niobium rhenium telluride NbReTe4 in #59; rev-vdW-DF2; calculated smallest direct gap 0.760 eV
magnesium aluminum oxide MgAl2O4 in #160; GW (G₀W₀@r²SCAN); calculated smallest direct gap 7.690 eV
AuCsSe2S in #15, (001) surface, 14.1 Å thick; sX-LDA; calculated smallest direct gap 2.257 eV
scandium selenide Sc2Se3, 2D form, 2L, θ = 0°, Se aligned over a deeper Se atom; rev-vdW-DF2; calculated smallest direct gap 1.816 eV
PtSn2S3Se3 in #156, +1.6% biaxial (0001) strain at constant perpendicular cell length; HSE06+D3; calculated smallest direct gap 1.953 eV; energy relative to the unstrained cell 6.251 meV/atom; mean in-plane stress, positive in tension 2.677 GPa
aluminum phosphide AlP in #136; DFT (PBEsol); calculated smallest direct gap 1.734 eV; vs lab value: AlP (zincblende, F-43m): smallest direct gap 3.62 eV (298 K)
magnesium aluminum lead oxide MgAl2PbO6 in #164; B3PW91; calculated smallest direct gap 0.351 eV
Al2CO in #115; DFT-LDA; calculated smallest direct gap 1.226 eV